According to r²SCAN+U, Co1 F6 Ge1 (R3̄) has a mean force-constant self-term for Co of 196 N/m, a mean force-constant self-term for Ge of 590 N/m and a mean force-constant self-term for F of 163 N/m.
At the r²SCAN+U level, Fe1 K2 O7 P2 (P4̄2₁m) shows a mean force-constant self-term for K of 43 N/m, a mean force-constant self-term for Fe of 186 N/m, a mean force-constant self-term for P of 1010 N/m and a mean force-constant self-term for O of 347 N/m.
At the r²SCAN+rVV10 level, SrLaCuTe2S (Cmcm) shows a mean force-constant self-term for Sr of 52 N/m, a mean force-constant self-term for La of 122 N/m, a mean force-constant self-term for Cu of 39 N/m, a mean force-constant self-term for Te of 90 N/m and a mean force-constant self-term for S of 83 N/m.
At the r²SCAN+rVV10 level, B2 Ba3 Se6 (C2/m) shows a mean force-constant self-term for Ba of 58 N/m, a mean force-constant self-term for B of 238 N/m and a mean force-constant self-term for Se of 125 N/m.
At the DFT (r2SCAN) level, NbS (P-6m2) shows a mean force-constant self-term for Nb of 198 N/m and a mean force-constant self-term for S of 195 N/m.
According to r²SCAN+U, Cr1 F1 O3 Se1 (P1̄) has a mean force-constant self-term for Cr of 358 N/m, a mean force-constant self-term for Se of 530 N/m, a mean force-constant self-term for O of 249 N/m and a mean force-constant self-term for F of 130 N/m.
According to DFT (r2SCAN), Rh1 S1 Sb1 (P2₁3) has a mean force-constant self-term for Rh of 235 N/m, a mean force-constant self-term for Sb of 215 N/m and a mean force-constant self-term for S of 164 N/m.
At the DFT (r2SCAN) level, PdGa5 (I4/mcm) shows a mean force-constant self-term for Pd of 122 N/m and a mean force-constant self-term for Ga of 74 N/m.
According to DFT (r2SCAN), Ti6O (P-31m) has a mean force-constant self-term for Ti of 152 N/m and a mean force-constant self-term for O of 198 N/m.
According to DFT (r2SCAN), EuPt2 (Fd-3m) has a mean force-constant self-term for Eu of 86 N/m and a mean force-constant self-term for Pt of 157 N/m.
According to DFT (r2SCAN), La2Cu2O5 (P42/m) has a mean force-constant self-term for La of 193 N/m, a mean force-constant self-term for Cu of 201 N/m and a mean force-constant self-term for O of 143 N/m.
At the r²SCAN+rVV10 level, rock-salt SrPo shows a mean force-constant self-term for Sr of 57 N/m and a mean force-constant self-term for Po of 61 N/m.
According to DFT (r2SCAN), Ti2Ni-type Mg₂Pd has a mean force-constant self-term for Mg of 74 N/m and a mean force-constant self-term for Pd of 78 N/m.
At the DFT (r2SCAN) level, Mg2 S1 Se2 Zn1 (Cmc2₁) shows a mean force-constant self-term for Mg of 100 N/m, a mean force-constant self-term for Zn of 100 N/m, a mean force-constant self-term for Se of 118 N/m and a mean force-constant self-term for S of 135 N/m.
According to r²SCAN+rVV10, InSbTe3 (R3m) has a mean force-constant self-term for In of 76 N/m, a mean force-constant self-term for Sb of 72 N/m and a mean force-constant self-term for Te of 72 N/m.
At the DFT (r2SCAN) level, Cs₂KCuF₆ double perovskite shows a mean force-constant self-term for Cs of 37 N/m, a mean force-constant self-term for K of 59 N/m, a mean force-constant self-term for Cu of 393 N/m and a mean force-constant self-term for F of 92 N/m.
According to r²SCAN+rVV10, ordered Hf₀.₅Zr₀.₅S₂ (C2/m) has a mean force-constant self-term for Hf of 184 N/m, a mean force-constant self-term for Zr of 175 N/m and a mean force-constant self-term for S of 133 N/m.
According to DFT (r2SCAN), Mg2ZrO4 (C2/m) has a mean force-constant self-term for Mg of 206 N/m, a mean force-constant self-term for Zr of 347 N/m and a mean force-constant self-term for O of 210 N/m.
According to r²SCAN+U, O6 Ti1 V2 (Cm) has a mean force-constant self-term for Ti of 325 N/m, a mean force-constant self-term for V of 404 N/m and a mean force-constant self-term for O of 229 N/m.
At the r²SCAN+rVV10 level, RbK3Au2As2 (Pm) shows a mean force-constant self-term for Rb of 34 N/m, a mean force-constant self-term for K of 27 N/m, a mean force-constant self-term for Au of 86 N/m and a mean force-constant self-term for As of 103 N/m.
At the DFT (r2SCAN) level, RuZn3 (I4/mmm) shows a mean force-constant self-term for Ru of 157 N/m and a mean force-constant self-term for Zn of 111 N/m.
According to DFT (r2SCAN), anosovite-type Ta₃N₅ has a mean force-constant self-term for Ta of 384 N/m and a mean force-constant self-term for N of 280 N/m.
According to DFT (r2SCAN), Cu3 K3 P2 (R3̄m) has a mean force-constant self-term for K of 32 N/m, a mean force-constant self-term for Cu of 90 N/m and a mean force-constant self-term for P of 141 N/m.
At the DFT (r2SCAN) level, pyrochlore Nd₂Sn₂O₇ shows a mean force-constant self-term for Nd of 202 N/m, a mean force-constant self-term for Sn of 415 N/m and a mean force-constant self-term for O of 196 N/m.